First-principles data

Ca2 In1 [Pnma], (100)-oriented surface by r²SCAN (remark: on the first side of (100), O nearest to Ca, H to In) → barrier to splitting adsorbed H2O in r2SCAN 0.16 eV, transition-state energy for splitting H2O in r2SCAN -0.8 eV